{"compound": "Sc₄AgZn₃", "space_group": "P4/mmm, #123", "method": "DFT (r2SCAN)", "resistivity times mean free path along worst axis [×10⁻¹⁶ Ω m²]": 15.0}
{"compound": "Zr₄GeTe₄", "space_group": "C2/m, #12", "method": "r2SCAN+rVV10", "permittivity at 633 nm (ε1)": 5.3, "permittivity at 633 nm (ε2)": 17}
{"compound": "HfGa₃Al₂", "space_group": "Cmmm, #65", "method": "DFT (r2SCAN)", "states at Fermi level with spin-orbit coupling [per eV per atom]": 0.40}
{"compound": "HfP₂S₆", "space_group": "Fdd2, #43", "system": "holes", "method": "r2SCAN + SOC", "highest power factor over relaxation time (300 K) [×10¹⁰ W/(m K² s)]": 13, "highest power factor over relaxation time (600 K) [×10¹⁰ W/(m K² s)]": 16, "highest power factor over relaxation time (900 K) [×10¹⁰ W/(m K² s)]": 17}
{"compound": "ZnSc₂S₄ thiospinel", "system": "(110)-oriented surface, terminated by a half layer of ScS₂, with ZnScS₂ beneath, from the bulk band edges", "method": "hybrid DFT (HSE06)", "surface electron affinity [eV]": 5.11}
{"compound": "KAuSn", "space_group": "Pnma, #62", "system": "(112)-oriented surface", "method": "DFT (r2SCAN)", "work function [eV]": 3.01}
{"compound": "LaAlO3", "space_group": "R-3c", "system": "P migration by the interstitial mechanism, rhombohedral, charge -1", "method": "DFT (r2SCAN)", "remark": "r2SCAN's barrier changed by -0.32 eV from the smaller supercell to the larger, so it may not be converged in the cell's size", "migration barrier (in all three dimensions) [eV]": 1.15}
{"compound": "Co₅IrAl₆", "space_group": "Cmmm, #65", "method": "DFT (r2SCAN)", "remark": "metallic, and in good metals electrons carry most of the heat", "bulk over shear modulus": 1.40, "longitudinal sound speed [km/s]": 6.83, "transverse sound speed [km/s]": 4.13, "mean sound speed [km/s]": 4.56, "Debye temperature [K]": 597, "minimum lattice thermal conductivity [W/(m K)]": 1.6}
{"compound": "K2Y2Sb2S9", "space_group": "Pba2", "method": "DFT (r2SCAN)", "electrons per atom (filled shells, K 3p)": 6.0, "band centre from the valence band top (filled shells, K 3p) [eV]": -13.47, "electrons per atom (filled shells, Y 4d)": 1.8, "electrons per atom (filled shells, Sb 5s)": 1.8, "band centre from the valence band top (filled shells, Sb 5s) [eV]": -8.27, "electrons per atom (filled shells, Sb 5p)": 2.4}
{"compound": "BTON", "space_group": "P4/mmm, #123", "system": "n-type conduction", "method": "r2SCAN + SOC", "remark": "The undoped crystal's own electrons and holes change the coefficient by 10 μV/K or more up to 10¹⁹ per cm³ at 900 K, and the second set's often at heavier doping and lower temperature too. Those values hang on the gap, and on giving electrons and holes the same relaxation time. r2SCAN usually makes a gap too narrow. HSE06 gives these bands a gap of 1.43 eV", "Seebeck coefficient at 600 K (doping 1e+18 per cm³) [μV/K]": -531, "Seebeck coefficient at 600 K (doping 1e+19 per cm³) [μV/K]": -346, "Seebeck coefficient at 600 K (doping 1e+20 per cm³) [μV/K]": -187, "Seebeck coefficient at 600 K (doping 1e+21 per cm³) [μV/K]": -80}
{"compound": "MnTi(PO4)2", "space_group": "P21/m", "system": "at 600 K", "method": "r2SCAN+U", "frequency below which heat is carried in 100 nm grains (50%) [cm-1]": 77, "frequency below which heat is carried in 100 nm grains (90%) [cm-1]": 336}
{"compound": "RbKHfCl₆", "space_group": "I-4, #82", "method": "LAK", "remark": "doubtful", "hole mass (harmonic mean over directions) [m_e]": 2.044}
{"compound": "Ba₃Pd₇Ag₂", "space_group": "C2/m, #12", "system": "In at the Ag position (InAg), sublattice concentration 1/6", "method": "r2SCAN+SOC", "density of states within about 0.4 eV of the Fermi level [states/eV per atom]": 0.290}
{"compound": "MnRuAs", "space_group": "P-62m, #189", "method": "DFT (r2SCAN)", "quadrupole coupling size (Ru) [MHz]": 5.75, "highest NQR line (Ru) [MHz]": 1.59}
{"compound": "TiGe2O6", "space_group": "C2/c", "system": "at 600 K", "method": "DFT (r2SCAN)", "frequency below which heat is carried (50%) [cm-1]": 92, "frequency below which heat is carried (90%) [cm-1]": 467}
{"compound": "ScAs₃S₆", "space_group": "P2₁/m, #11", "system": "n-type conduction", "method": "r2SCAN + SOC", "remark": "The undoped crystal's own electrons and holes change the coefficient by 10 μV/K or more up to 10¹⁸ per cm³ at 900 K, and the second set's often at heavier doping and lower temperature too. Those values hang on the gap, and on giving electrons and holes the same relaxation time. r2SCAN usually makes a gap too narrow. HSE06 gives these bands a gap of 1.25 eV", "Seebeck coefficient at 600 K (doping 1e+18 per cm³) [μV/K]": -571, "Seebeck coefficient at 600 K (doping 1e+19 per cm³) [μV/K]": -376, "Seebeck coefficient at 600 K (doping 1e+20 per cm³) [μV/K]": -184, "Seebeck coefficient at 600 K (doping 1e+21 per cm³) [μV/K]": -37}
{"compound": "LiMnVO₄", "space_group": "Cmcm, #63", "method": "r2SCAN+U", "field gradient Vzz (Li) [×10²¹ V/m²]": -0.171, "field gradient's asymmetry (Li)": 0.05, "quadrupole coupling size (Li) [MHz]": 0.166, "highest NQR line (Li) [MHz]": 0.083, "field gradient Vzz (Mn) [×10²¹ V/m²]": -1.75, "field gradient's asymmetry (Mn)": 0.39}
{"compound": "HfRhPt4", "space_group": "C2/m", "method": "DFT (r2SCAN)", "mean Bader charge (Hf) [e]": 1.96, "mean Bader charge (Rh) [e]": -0.02, "mean Bader charge (Pt) [e]": -0.48}
{"compound": "CaPd₅Ge₂", "space_group": "Immm, #71", "method": "DFT (r2SCAN)", "states at the Fermi level per eV per atom of its element (Ca 3d)": 0.29, "states at the Fermi level per eV per atom of its element (Pd 4d)": 0.27, "states at the Fermi level per eV per atom of its element (Ge 4s)": 0.044, "states at the Fermi level per eV per atom of its element (Ge 4p)": 0.50}
{"compound": "Ti₆Al₂C", "space_group": "Fm-3m, #225", "system": "(111)-oriented surface, 18.9 Å thin film", "method": "BEEF-vdW", "density of states within about 0.2 eV of the Fermi level [states/eV per atom]": 1.291, "spin polarisation near the Fermi level [%]": -4.45, "largest spin moment on one atom [μB]": 0.490}
{"compound": "HoAlTeO6", "space_group": "P-31c", "method": "DFT (r2SCAN)", "remark": "4f levels left out", "calculated band gap [eV]": 4.43}
{"compound": "BaLaPt₂", "space_group": "R-3m, #166", "method": "DFT (r2SCAN)", "electrons per atom (filled shells, Pt 5d)": 9.2, "band centre from the Fermi level (filled shells, Pt 5d) [eV]": -2.92}
{"compound": "tungstenite (tungsten(IV) sulfide)", "space_group": "P6₃/mmc, #194", "system": "Ni at an interstitial site (Niᵢ), at the chemical potential limit most favorable to the defect", "method": "r2SCAN+rVV10 with HSE06 band edges", "remark": "further charges may be stable", "formation energy with Fermi level at valence band top (charge +2) [eV]": 1.03, "formation energy with Fermi level at valence band top (charge +1) [eV]": 0.51, "formation energy with Fermi level at valence band top (charge 0) [eV]": 0.61}
{"compound": "Mg₂AsPSe₆", "space_group": "R3, #146", "method": "r2SCAN+rVV10", "electron effective mass [m_e]": 0.60}